Computed values

* magnesium zinc sulfide MgZnS2 (space group Pmc2_1, no. 26): r2SCANh conventional cell volume 169.0 Å³, number of formula units Z 2, volume per atom 21.13 Å³
* RbAu5 intermetallic (space group P6/mmm, no. 191): r²SCAN (remark: doubtful: the k-mesh, or the interpolation on it, may be too coarse) conventional cell volume (Z = 1) 132.8 Å³